DFT results

Within r²SCAN with spin–orbit coupling, p-type carriers in AuI in P42/ncm is found to have a highest power factor over relaxation time (300 K) of 10 ×10¹⁰ W/(m K² s), a highest power factor over relaxation time (600 K) of 25 ×10¹⁰ W/(m K² s) and a highest power factor over relaxation time (900 K) of 39 ×10¹⁰ W/(m K² s). Within hybrid DFT (HSE06), p-type carriers in Ruddlesden–Popper Nd2Ti2O5S2 is found to have a highest power factor over relaxation time (300 K) of 11 ×10¹⁰ W/(m K² s), a highest power factor over relaxation time (600 K) of 23 ×10¹⁰ W/(m K² s) and a highest power factor over relaxation time (900 K) of 43 ×10¹⁰ W/(m K² s). Conduction electrons in AgAuS in P21/m was studied in r²SCAN with spin–orbit coupling (remark: The undoped crystal's own electrons and holes change the coefficient by 10 μV/K or more up to 10¹⁸ per cm³ at 600 K and up to 10¹⁹ at 900 K, and the second set's often at heavier doping and lower temperature too. Those values hang on the gap, and on giving electrons and holes the same relaxation time. r2SCAN usually makes a gap too narrow. HSE06 gives these bands a gap of 0.75 eV), where its highest power factor over relaxation time (300 K) equals 2.4 ×10¹⁰ W/(m K² s), its highest power factor over relaxation time (600 K) equals 6.5 ×10¹⁰ W/(m K² s) and its highest power factor over relaxation time (900 K) equals 12 ×10¹⁰ W/(m K² s). Conduction electrons in SrCaLaSbO6 in Pc was studied in r²SCAN with spin–orbit coupling, where its highest power factor over relaxation time (300 K) equals 3.0 ×10¹⁰ W/(m K² s), its highest power factor over relaxation time (600 K) equals 7.8 ×10¹⁰ W/(m K² s) and its highest power factor over relaxation time (900 K) equals 12 ×10¹⁰ W/(m K² s).